{"formula": "monoclinic Co3Si4", "sg": "C2/m", "xc": "DFT (r2SCAN)", "E_hull [meV atom⁻¹]": 235, "E_coh [eV/atom]": 4.90, "electronic DOS g(EF) [per eV per atom]": 0.59, "bare electronic specific heat coefficient γ [mJ/(mol K²)]": 9.80, "ρ [g/cm^3]": 5.54}
{"formula": "cubic Pd5Cu5B2", "sg": "F-43m", "xc": "DFT (r2SCAN)", "CV at 50 K [J/(mol K)]": 82, "CV at 100 K [J/(mol K)]": 178, "CV at 200 K [J/(mol K)]": 250, "CV at 298 K [J/(mol K)]": 274, "CV at 600 K [J/(mol K)]": 292, "CV at 1000 K [J/(mol K)]": 296}
{"formula": "amorphous W76Al24", "xc": "DFT (r2SCAN)", "remark": "a learned potential made the glass; some cells are partly ordered", "electronic DOS g(EF) [per eV per atom]": 0.56, "unrenormalized Sommerfeld coefficient γ [×10⁻⁴ k_B/K per atom]": 1.6}
{"formula": "rhombohedral LaNiGe2", "sg": "R-3m", "xc": "PBEsol+DMFT", "Sommerfeld parameter γ [mJ/(mol K²)]": 3.656}
{"formula": "tetragonal U2RhC2", "sg": "I4/mmm", "xc": "DFT (r2SCAN)", "S_vib(50 K) [J/(mol K)]": 18.0, "S_vib(100 K) [J/(mol K)]": 53.0, "S_vib(200 K) [J/(mol K)]": 108.0, "S_vib(298 K) [J/(mol K)]": 148.5, "S_vib(600 K) [J/(mol K)]": 229.0, "S_vib(1000 K) [J/(mol K)]": 291.0}
{"formula": "CoAg2Al2", "sg": "Imm2", "xc": "PBEsol+DMFT", "Sommerfeld parameter γ [mJ/(mol K²)]": 6.450}
{"formula": "rhombohedral Mg2TiSnO6", "sg": "R3", "xc": "DFT (r2SCAN)", "S_vib(50 K) [J/(mol K)]": 4, "S_vib(100 K) [J/(mol K)]": 25, "S_vib(200 K) [J/(mol K)]": 90, "S_vib(298 K) [J/(mol K)]": 155, "S_vib(600 K) [J/(mol K)]": 303, "S_vib(1000 K) [J/(mol K)]": 423}
{"formula": "Ta3NbW4", "sg": "I4mm", "xc": "PBEsol+DMFT", "Sommerfeld parameter γ [mJ/(mol K²)]": 11.560}
{"formula": "monoclinic K2TlCeSe4", "sg": "P2/m", "xc": "r2SCAN+rVV10", "E_hull [meV atom⁻¹]": 61, "E_coh [eV/atom]": 3.78, "electronic DOS g(EF) [per eV per atom]": 0.77, "bare electronic specific heat coefficient γ [mJ/(mol K²)]": 14.56, "ρ [g/cm^3]": 5.13, "spin-orbit-corrected formation energy per atom [eV/atom]": -1.348}
{"formula": "cubic VFeIrZn", "sg": "F-43m", "xc": "DFT (r2SCAN)", "E_hull [meV atom⁻¹]": 77, "E_coh [eV/atom]": 4.75, "electronic DOS g(EF) [per eV per atom]": 0.82, "bare electronic specific heat coefficient γ [mJ/(mol K²)]": 7.68, "ρ [g/cm^3]": 11.61, "spin-orbit-corrected formation energy per atom [eV/atom]": -0.263}
{"formula": "rhombohedral K3Ce3GeS8", "sg": "R-3m", "xc": "r2SCAN+rVV10", "E_hull [meV atom⁻¹]": 115, "E_coh [eV/atom]": 4.68, "electronic DOS g(EF) [per eV per atom]": 0.92, "bare electronic specific heat coefficient γ [mJ/(mol K²)]": 32.5, "ρ [g/cm^3]": 3.44}
{"formula": "rhombohedral HfTa2NbC3", "sg": "R3m", "xc": "PBEsol+DMFT", "Sommerfeld parameter γ [mJ/(mol K²)]": 14.021}
{"formula": "cubic Zr4Fe7Ge6", "sg": "Im-3m", "xc": "DFT (r2SCAN)", "E_hull [meV atom⁻¹]": 71, "E_coh [eV/atom]": 5.02, "electronic DOS g(EF) [per eV per atom]": 0.37, "bare electronic specific heat coefficient γ [mJ/(mol K²)]": 14.6, "ρ [g/cm^3]": 7.71}
{"formula": "rhombohedral CaNi2RuGa4", "sg": "R-3m", "xc": "DFT (r2SCAN)", "E_hull [meV atom⁻¹]": 75, "E_coh [eV/atom]": 4.04, "electronic DOS g(EF) [per eV per atom]": 0.47, "bare electronic specific heat coefficient γ [mJ/(mol K²)]": 8.80, "ρ [g/cm^3]": 6.90}
{"formula": "CrB-type ThRu", "xc": "r2SCAN, harmonic, at constant volume", "CV(298 K) from r2SCAN harmonic phonons [J/(mol K)]": 48.8}
{"formula": "trigonal CsRbTeSe", "sg": "P3m1", "xc": "r2SCAN+rVV10", "S_vib(50 K) [J/(mol K)]": 58.4, "S_vib(100 K) [J/(mol K)]": 114.0, "S_vib(200 K) [J/(mol K)]": 178.4, "S_vib(298 K) [J/(mol K)]": 217.6, "S_vib(600 K) [J/(mol K)]": 286.8, "S_vib(1000 K) [J/(mol K)]": 337.6}
{"formula": "Ca2Zn4Ga3Si", "sg": "P-4m2", "xc": "DFT (r2SCAN)", "E_hull [meV atom⁻¹]": 47, "E_coh [eV/atom]": 2.68, "electronic DOS g(EF) [per eV per atom]": 0.33, "bare electronic specific heat coefficient γ [mJ/(mol K²)]": 7.7, "ρ [g/cm^3]": 5.19}
{"formula": "orthorhombic Ta6Cr5Ru", "sg": "Immm", "xc": "DFT (r2SCAN)", "E_hull [meV atom⁻¹]": 63, "E_coh [eV/atom]": 6.01, "electronic DOS g(EF) [per eV per atom]": 0.64, "bare electronic specific heat coefficient γ [mJ/(mol K²)]": 18.2, "ρ [g/cm^3]": 13.39, "spin-orbit-corrected formation energy per atom [eV/atom]": -0.064}
{"formula": "tetragonal MnPd5Bi", "sg": "P4/mmm", "xc": "DFT (r2SCAN)", "E_hull [meV atom⁻¹]": 17, "E_coh [eV/atom]": 4.03, "electronic DOS g(EF) [per eV per atom]": 0.34, "bare electronic specific heat coefficient γ [mJ/(mol K²)]": 5.67, "ρ [g/cm^3]": 10.93, "spin-orbit-corrected formation energy per atom [eV/atom]": -0.293}
{"formula": "MoPd2Ge3", "sg": "Pmc21", "xc": "DFT (r2SCAN)", "E_hull [meV atom⁻¹]": 10, "E_coh [eV/atom]": 4.57, "electronic DOS g(EF) [per eV per atom]": 0.29, "bare electronic specific heat coefficient γ [mJ/(mol K²)]": 4.14, "ρ [g/cm^3]": 9.23}
{"formula": "SiO2–CaO–P2O5 glass (56 mol% SiO2, 34.1 mol% CaO, 9.9 mol% P2O5)", "xc": "r2SCAN+rVV10", "remark": "a learned potential made the glass", "vibrational entropy at 300 K [k_B per atom]": 1.97, "zero point energy EZP [meV atom⁻¹]": 94.1}
{"formula": "cubic TiMoCr4", "sg": "F-43m", "xc": "DFT (r2SCAN)", "E_hull [meV atom⁻¹]": 205, "E_coh [eV/atom]": 3.88, "electronic DOS g(EF) [per eV per atom]": 0.96, "bare electronic specific heat coefficient γ [mJ/(mol K²)]": 13.62, "ρ [g/cm^3]": 7.46}
{"formula": "BaCo3Pb2", "sg": "P6/mmm", "xc": "PBEsol+DMFT", "Sommerfeld parameter γ [mJ/(mol K²)]": 45.582}
{"formula": "cubic Mo4NiGaS8", "sg": "F-43m", "xc": "PBEsol+DMFT", "Sommerfeld parameter γ [mJ/(mol K²)]": 41.75}
{"formula": "Zr3NbC2N2", "sg": "P-6m2", "xc": "PBEsol+DMFT", "Sommerfeld parameter γ [mJ/(mol K²)]": 8.160}
{"formula": "Cs3Tl2Te4", "sg": "C2/c", "xc": "r2SCAN+rVV10", "E_hull [meV atom⁻¹]": 62, "E_coh [eV/atom]": 2.68, "electronic DOS g(EF) [per eV per atom]": 0.32, "bare electronic specific heat coefficient γ [mJ/(mol K²)]": 6.84, "ρ [g/cm^3]": 5.13, "spin-orbit-corrected formation energy per atom [eV/atom]": -0.787}
{"formula": "monoclinic CoGaAl2", "sg": "Cm", "xc": "PET-MAD, harmonic, on a structure that the potential relaxed and DFT didn't", "upper-to-lower edge frequency ratio of the lowest phonon band gap (machine-learning potential, 1 if no gap)": 1, "zero-point energy from a machine-learned potential [meV atom⁻¹]": 42.9, "vibrational entropy at 298 K by a learned potential [J/(mol K)]": 105.6}
{"formula": "YZnGa", "sg": "Imm2", "xc": "DFT (r2SCAN)", "E_hull [meV atom⁻¹]": 38, "E_coh [eV/atom]": 3.45, "electronic DOS g(EF) [per eV per atom]": 0.57, "bare electronic specific heat coefficient γ [mJ/(mol K²)]": 3.99, "ρ [g/cm^3]": 6.18}
{"formula": "TaNbNi6", "sg": "P4/mmm", "xc": "r2SCAN, quasi-harmonic to first order, at constant pressure, with the electrons' part, if any", "heat capacity at constant pressure at 300 K (r2SCAN) [J/(mol K)]": 191.2}
{"formula": "orthorhombic Sc2Ir2Ga", "sg": "Immm", "xc": "DFT (r2SCAN)", "E_hull [meV atom⁻¹]": 52, "E_coh [eV/atom]": 5.99, "electronic DOS g(EF) [per eV per atom]": 0.44, "bare electronic specific heat coefficient γ [mJ/(mol K²)]": 5.20, "ρ [g/cm^3]": 10.22, "spin-orbit-corrected formation energy per atom [eV/atom]": -0.954}
{"formula": "rhombohedral Sc2Co3Ga", "sg": "R-3m", "xc": "DFT (r2SCAN)", "E_hull [meV atom⁻¹]": 22, "E_coh [eV/atom]": 4.57, "electronic DOS g(EF) [per eV per atom]": 0.69, "bare electronic specific heat coefficient γ [mJ/(mol K²)]": 9.78, "ρ [g/cm^3]": 6.39}
{"formula": "LaMg11Zn", "sg": "C2/m", "case": "element: La", "xc": "a learned potential, harmonic, at constant volume, without any electrons' part, on a structure that the potential relaxed and DFT didn't", "lattice specific heat Cv at 298 K (harmonic phonons, ML potential) [J/(mol K)]": 306}